We ran HSE06 hybrid DFT on ordered In<sub>0.5</sub>Al<sub>0.5</sub>S (C2/c, #15) (remark: doubtful) and found that its directionally averaged hole effective mass (harmonic mean) is 0.406 m0.